Simulation summary

α-PbO2-type tin dioxide, Sn vacancy (V_{Sn}), in the growth that favours it most by r2SCAN with HSE06 band edges => formation energy in the +1 charge state with the Fermi level at the valence band maximum 6.85 eV, formation energy in the 0 charge state with the Fermi level at the valence band maximum 8.68 eV, formation energy in the -1 charge state with the Fermi level at the valence band maximum 11.30 eV, formation energy in the -2 charge state with the Fermi level at the valence band maximum 13.62 eV, formation energy in the -3 charge state with the Fermi level at the valence band maximum 16.17 eV, formation energy in the -4 charge state with the Fermi level at the valence band maximum 19.01 eV
Ca₃BN₃ (space group No. 123), substitutional La impurity at the Ca site (La_{Ca}), site 1a at 0 0 0, in the growth that favours it most by r2SCAN with HSE06 band edges (remark: further charges may be stable) => defect formation enthalpy with the Fermi energy at midgap -0.33 eV
Ni₂FeGe (space group No. 123) by DFT-r2SCAN => largest local spin moment inside an integration sphere 2.84 Bohr magnetons
NaSnN (space group P63mc), (0001) surface by r2SCAN+rVV10 (remark: may be polar) => surface formation energy 1.1 J/m²
2H-niobium disulfide, +0.75% biaxial strain in the (0001) plane by PBEsol+DMFT => largest long-lived d-shell local moment in the paramagnetic state 0.258 Bohr magnetons, maximum instantaneous local moment of a d shell 1.692 Bohr magnetons, mass enhancement m*/m 1.184
Sc₂TiO₅ (space group No. 63) by PET-OMat-S (machine-learned potential) => lowest optical-branch frequency at the BZ center (negative for an imaginary mode) 97.93 cm⁻¹, κ_l,avg (300 K) 6.824 W/m·K, average κ_L at 300 K (isotopically pure) 6.832 W/m·K
MgGaAlSe₄ (space group No. 82) by r2SCAN and r2SCAN+rVV10 (remark: signs depend on the cell's orientation) => electronic EO coefficient r63^el -2.25 pm/V, electronic EO coefficient r41^el -2.16 pm/V, electronic EO coefficient r13^el 0.73 pm/V, electronic EO coefficient r51^el 0.70 pm/V
Ti₂NiPtSn₂ (space group No. 6) by DFT-r2SCAN => electron density-of-states effective mass 1.1 m0, conduction band effective density of states N_c at 300 K 3e+19 per cm³, energy separation to the next conduction band 0.24 eV, hole effective mass m_p* 1.8 m0, effective hole mass for density of states calculations 2.9 m0, effective density of states for holes at T = 300 K 1.2e+20 per cm³
GdTbAg₂Se₄ (space group No. 35) by DFT-r2SCAN => VB1–VB2 splitting in the spin channel of the VBM 0.36 eV
PbSnO₃/Sr₀.₅Ca₀.₅Hf₀.₇₅Sn₀.₂₅O₃, pseudomorphic on SrSnO₃(001) by a dielectric-dependent hybrid with spin–orbit coupling => VBO (first layer − the second layer) 1.115 eV, calculated band gap E_g of the first layer 3.012 eV, calculated band gap E_g of the second layer 6.606 eV
MnFe₄SiB₂ (space group No. 140), at 600 K by DFT-r2SCAN (remark: metallic, and in good metals electrons carry most of the heat; the lattice part leaves out scattering by electrons, so may be too high) => κ_L 7.4 W/m·K, κ_L (isotopically pure) 7.5 W/m·K, lattice thermal conductivity at a grain size of 100 nm 5.7 W/m·K, lattice thermal diffusivity α_L 1.9 mm²/s, constant-volume heat capacity 3.96 MJ/(m³ K), anharmonic phonon linewidth as a percentage of phonon frequency (weighted by heat capacity) 1.5
CaGe₂O₅ (space group No. 55), substitutional In impurity at the Ge site (In_{Ge}) (6-fold site), 1 in 8 by DFT-PBEsol => total spin magnetic moment of the cell 1 Bohr magnetons, maximum atom-resolved spin moment 0.170 Bohr magnetons
Lu₄HfN₅ (space group No. 139) by DFT-r2SCAN => volume per atom 13 A^3/atom
Sr₃Au₂Zn₉ (space group No. 71) by DFT-r2SCAN => free-carrier plasma frequency 4.21 eV, √⟨v_F²⟩ 6.36 ×10⁵ m/s, ρ_0 × λ 19.1 ×10⁻¹⁶ Ω m², smallest intraband plasma frequency 3.87 eV, largest principal value of ω_p 4.82 eV, product of bulk resistivity and mean free path (ρ_0λ) along the optimal axis 14.7 ×10⁻¹⁶ Ω m²
NiPt₆Zn₅ (space group No. 71) by DFT-r2SCAN => DOS at the Fermi level 0.33 per eV per atom
Ga2SbSe (space group P4/mmm) by MACE-MPA-0 (machine-learned potential) => lowest optical-branch frequency at the BZ center (negative for an imaginary mode) -84.33 cm⁻¹